DFT results

formula; space group; system; experiment; method; remark; result
SrAu2Zn3; P6/mmm; -; -; r²SCAN; -; "400–700 nm absorption cross section per volume of a sphere in water in the small-particle limit 26 μm²/μm³; 700–1350 nm absorption cross section per volume of a sphere in water in the small-particle limit 3.2 μm²/μm³"
IrCuAl; Imma; -; -; HISS; -; DOS within ~0.2 eV of EF 0.363 states/eV per atom
YPd6Zn5; Cmmm; -; -; r²SCAN; -; calculated E_gap 0.00 eV
K2YScTe4; P2/m; -; -; PBEsol; doubtful; "orientationally averaged electronic relative permittivity εr,∞ 7.660; long-wavelength index of refraction (isotropic average) 2.768"
K8CaTe6; I-42m; -; -; r2SCAN+rVV10; -; "3d-projected local density of states at the Fermi level per eV per calcium atom 0.072; 5s-projected local density of states at the Fermi level per eV per tellurium atom 0.001; 5p-projected local density of states at the Fermi level per eV per tellurium atom 0.65"
ordered Mg0.5Zn0.5Se; Pmc21; zinc on the selenium site, 2b (0.5, 0.34, 0.87); -; r2SCAN+rVV10 with HSE06 band edges; further charges may be stable; "number of unpaired electrons in the +2 charge state 0.00; number of unpaired electrons in the +1 charge state 1; number of unpaired electrons in the 0 charge state 0.00; number of unpaired electrons in the -1 charge state 1"
PrRhO3; Pnma; -; -; r²SCAN; 4f levels left out; calculated Eg^dir 0.85 eV
Sn5Se4; P21/c; -; -; r2SCAN+rVV10; -; "Pugh's ratio B/G 2.57; longitudinal elastic wave velocity (vl) 2.68 km s⁻¹; transverse acoustic velocity 1.36 km s⁻¹; Debye-averaged speed of sound 1.52 km s⁻¹; TD 148 K; minimum lattice thermal conductivity 0.32 W m-1 K-1"
MnPd3Zn4; P4/mmm; -; -; PBEsol+DMFT; -; calculated E_gap 0.00 eV
HfB2O5; P21/c; -; -; r²SCAN; -; "elastic stiffness c33 462 GPa; elastic stiffness c44 159 GPa; elastic stiffness c66 134 GPa"
La3AgSiS7; P63; nitrogen substituting for sulfur, 6c site at fractional coordinates (0.12, 0.59, 0.77), growth optimized for forming this defect; -; r2SCAN with HSE06 band edges; -; formation energy with the Fermi level at midgap 2.29 eV
MoCrRh6; P4/mmm; -; -; r²SCAN; -; density of electronic states at εF 0.84 per eV per atom
Rb3PdH5; P4/mbm; -; -; r²SCAN; -; "one-dimensional r.m.s. amplitude of vibration of rubidium atoms at 0 K 0.061 Å; one-dimensional r.m.s. amplitude of vibration of palladium atoms at 0 K 0.049 Å; one-dimensional r.m.s. amplitude of vibration of hydrogen atoms at 0 K 0.168 Å"
Sc2TeSe; P-6m2; -; -; r²SCAN; -; "crystal density 5.335 g cm⁻³; mean nearest-neighbour distance 2.816 Å; lattice parameter a 3.948 Å; lattice parameter c 6.837 Å; minimum Sc–neighbor distance d_min 2.780 Å"
Mn2Te3; P21/m; -; -; r²SCAN; -; B0 37 GPa
chalcopyrite zinc silicon nitride; -; +3% biaxial strain parallel to (110), zero out-of-plane strain; -; PBEsol; -; calculated E_gap 2.81 eV
RbSrMnO4; P212121; -; -; r2SCAN+U; -; average spin moment ms per Mn site including the moments it induces 2 μB
SrSe(100)/LuNiSb(100) heterointerface; -; -; -; r2SCAN+rVV10 with HSE06 band edges; -; "VBM of SrSe relative to LuNiSb -2.71 eV; CBM of SrSe relative to LuNiSb -0.113 eV"
La4As3Te; Pmmm; -; -; r2SCAN+rVV10; -; formation energy -1.86 eV atom⁻¹
TiAgB; Cmcm; biaxially strained by -2.4% in the (100) plane; -; PBEsol; -; lowest optical-branch frequency at the BZ center (negative for an imaginary mode) 157.6 cm⁻¹
β-sodium disulfide; P63/mmc; -; -; HSE06; -; "calculated Eg^dir 2.34 eV; calculated energy gap including spin-orbit interaction 2.31 eV"
ErZnAsO; P4/nmm; hole transport; -; r2SCAN + spin-orbit coupling; -; "maximum power factor divided by relaxation time at 300 K 26 ×10¹⁰ W/(m K² s); maximum power factor divided by relaxation time at 600 K 64 ×10¹⁰ W/(m K² s); maximum power factor divided by relaxation time at 900 K 96 ×10¹⁰ W/(m K² s)"
film of SiO2(110) (I-42d) on ZnIn2Se4(100); -; -; -; r2SCAN+rVV10; -; "work of separation (WoS) 0.31 J m-2; minimum distance across the interface d_min 1.87 Å; interfacial dipole -1.23 eV"
ammonium pentaborate tetrahydrate (NH4B5O6(OH)4·2H2O); Aea2; -; density 1.58 g/cm³ (298 K); r2SCAN+rVV10; -; "distance to the convex hull 4 meV per atom; cohesive energy 4.93 eV atom⁻¹; crystal density 1.65 g cm⁻³"